Simulation summary

1. TaSn2 on InGaP2(001): DFT-r2SCAN interface energy per unit area 0.73 J/m2
2. Ta<sub>2</sub>Ni on InAlAs<sub>2</sub>(001): DFT-r2SCAN interface energy per unit area 0.68 J/m2
3. PdSn on ZnO(000-1): DFT-r2SCAN interface energy per unit area 1.44 J/m2
4. Hf<sub>3</sub>Si<sub>2</sub> on Si(111), with Au segregated at the interface: DFT-r2SCAN interface energy per unit area 0.85 J/m2